{"compound": "monoclinic Li3Sc2Se6Tm", "space_group": "C2/m, no. 12", "method": "r2SCAN shifted to the HSE06 gap", "remark": "4f levels left out", "calculated onset above band gap [eV]": 0.88, "onset of direct absorption at 10 per μm [eV]": 3.16, "direct absorption at 589 nm [per μm]": 0.00, "efficiency of an ideal solar cell 0.5 μm thick by direct absorption [%]": 2.9}
{"compound": "tetragonal N2PaSeTm", "space_group": "I4mm, no. 107", "method": "r2SCAN shifted to the HSE06 gap", "remark": "4f levels left out", "calculated onset above band gap [eV]": 0.13, "onset of direct absorption at 10 per μm [eV]": 2.94, "direct absorption at 589 nm [per μm]": 0.00, "efficiency of an ideal solar cell 0.5 μm thick by direct absorption [%]": 8.6}